Computed values

[DFT (PBEsol)] Ru7Co in P-6m2, Fe substituting for Ru (site 4 of 4), 14.3% Fe: lattice parameter a = 2.665 Å, lattice parameter c = 16.55 Å, ⟨d⟩ from the doped site to its 12 NNs = 2.573 Å, atomic volume change ΔΩ/Ω_0 = -2.138 %
[r2SCAN + spin-orbit coupling] Sb2TeS2 in R3m, rhombohedral (remark: The undoped crystal's own electrons and holes change the coefficient by 10 μV/K or more up to 10¹⁸ per cm³ at 600 K and up to 10¹⁹ at 900 K, and the second set's often at heavier doping and lower temperature too. Those values hang on the gap, and on giving electrons and holes the same relaxation time. r2SCAN usually makes a gap too narrow. HSE06 gives these bands a gap of 0.70 eV): ratio of a-axis electrical conductivity to relaxation time at room temperature without doping = 0.00017 ×10¹⁸ per Ω m s, ratio of a-axis electrical conductivity to relaxation time at 600 K without doping = 0.067 ×10¹⁸ per Ω m s, ratio of a-axis electrical conductivity to relaxation time at 900 K without doping = 0.65 ×10¹⁸ per Ω m s, c-axis electrical conductivity per relaxation time σ/τ of the undoped material at room temperature = 0.00012 ×10¹⁸ per Ω m s, c-axis electrical conductivity per relaxation time σ/τ of the undoped material at 600 K = 0.040 ×10¹⁸ per Ω m s, c-axis electrical conductivity per relaxation time σ/τ of the undoped material at 900 K = 0.34 ×10¹⁸ per Ω m s
[r2SCAN+rVV10 with HSE06 band edges] tetradymite-type Sb2Te2Se, tin substitutional on antimony (Sn_{Sb}), in the growth environment that most promotes this defect: formation energy ΔE_f with the Fermi level at the center of the bandgap = -0.06 eV
[r2SCAN meta-GGA] half-Heusler HfCoSb in F-43m, cubic, at T = 300 K: cutoff frequency for 50% of the phonon heat transport = 84 1/cm, cutoff frequency for 90% of the phonon heat transport = 165 1/cm
[r2SCAN meta-GGA] Fe3Ni in P4/mmm, tetragonal: net magnetic moment μ = 2.32 μB/atom
[DFT (PBEsol)] AlCu5 in P2/m: density = 8.068 g/cm^3, mean distance to the closest neighbouring atom = 2.513 Å, lattice parameter a = 4.290 Å, cell parameter along the b axis = 2.674 Å, lattice parameter c = 6.199 Å, lattice angle β of the conventional cell = 93.80 deg
[r2SCAN meta-GGA] HgPd4F12 in I4/mmm, tetragonal: absolute local spin moment on Pd including SOC = 0.88 μB
[r2SCAN meta-GGA] K2CuVS4 in Fddd: volume = 24.9 Å³/atom
[r2SCAN meta-GGA] YMnIr in Imma, orthorhombic: volume dependence of the magnetic moment, ∂ln m/∂ln V = 0.91, B = 126 GPa
[r2SCAN meta-GGA] LiRhS4 in P21/c, monoclinic, at T = 300 K: median mean free path of heat carriers = 59 nm, median speed of heat-carrying phonons = 3.2 km/s, κ-weighted median phonon relaxation time = 17 ps
[HSE06 hybrid DFT] Mg3CdGe2 in Pn-3m, cubic (remark: doubtful: it includes the strain energy of another functional's geometry): mixing energy relative to Mg2Ge and Cd2Ge in the Fm-3m structure = -2.889 meV/atom
[r2SCAN+rVV10 and r2SCAN] Cu3NbTe2Se2 in Cmm2, orthorhombic: position of the strongest Raman peak = 207 1/cm, percent of the area under the Raman spectrum due to the strongest band = 54, scattering efficiency of the most intense Raman band = 7400 ×10⁻⁹ per cm per sr, combined scattering efficiency of all Raman-active modes = 14000 ×10⁻⁹ per cm per sr, average electronic dielectric constant = 8.32
[HSE06 hybrid DFT] c-In2O3, hydrogen-tungsten pair (H_{i}–W_{In}): spin magnetic moment in the +4 charge state = 0 μB, spin magnetic moment in the +3 charge state = 1 μB
[PET-MAD-S 1.6 (machine-learned potential)] MgScPtCu in F-43m: lowest q = 0 optical phonon frequency ν_opt (minus sign if imaginary) = 98.68 1/cm
[r2SCAN meta-GGA] Ti4InC2Se in P-6m2, hexagonal: EFG V_zz (Se) = 6.20 ×10²¹ V/m², Se quadrupolar asymmetry parameter η_Q = 0.00
[DFT (PBEsol)] TaNbIr6 in P-3m1, trigonal, superlattice with a 2 + 2 repeat: density of states N(E) averaged over approximately E_F ± 0.4 eV = 0.410 states/eV per atom
[r2SCAN meta-GGA] Y2Zn16Ga in R3m, rhombohedral: EFG V_zz (Ga) = -7.23 ×10²¹ V/m², Ga quadrupolar asymmetry parameter η_Q = 0.00, absolute value of the nuclear quadrupole coupling constant of gallium = 29.9 MHz, frequency of the uppermost Ga NQR line = 14.9 MHz
[DFT-LDA] r-BN in R3m, rhombohedral: reciprocal of the direction-averaged inverse hole effective mass = 0.898 m_0
[r2SCAN + spin-orbit coupling] Sr2Bi2O7 in Imma, orthorhombic, electron transport (remark: The undoped crystal's own electrons and holes change the coefficient by 10 μV/K or more up to 10¹⁸ per cm³ at 900 K, and the second set's often at heavier doping and lower temperature too. Those values hang on the gap, and on giving electrons and holes the same relaxation time. r2SCAN usually makes a gap too narrow. HSE06 gives these bands a gap of 1.71 eV): Seebeck coefficient (1e+18 cm⁻³ doping, 900 K) = -410 μV K⁻¹, Seebeck coefficient (1e+19 cm⁻³ doping, 900 K) = -293 μV K⁻¹, Seebeck coefficient (1e+20 cm⁻³ doping, 900 K) = -125 μV K⁻¹
[r2SCAN meta-GGA] Sr3ScTa2O9 in P-3m1, trigonal: real part of the dielectric constant at a wavelength of 633 nm = 2.0, ε″(633 nm) = 0.56
[r2SCAN with HSE06 band edges] Ca3VN3 in Cmcm, orthorhombic, silicon substitutional on nitrogen (Si_{N}), 8g site at (0.19, 0.62, 0.25), under growth conditions most favorable to the defect: formation energy at the VBM for charge state +1 = 2.78 eV, formation energy at the VBM for charge state 0 = 3.11 eV, formation energy at the VBM for charge state -1 = 4.15 eV
[r2SCAN+rVV10] non-crystalline SiAlOxNy (Si:Al = 79:21, O:N = 79:21) (remark: a learned potential made the glass): harmonic specific heat at 500 K = 0.975 J/g·K, harmonic specific heat at 600 K = 1.04 J/g·K
[r2SCAN+rVV10] Cd3SeS2 in P-3m1, trigonal: volume = 20.9 Å³/atom
[r2SCAN+rVV10] rhombohedral RbHoS2(0001) deposited on cubic GaAs(111)B: work of interfacial separation = 0.611 J/m2, d_min (film–substrate) = 2.23 Å, interfacial dipole shift = -4.89 eV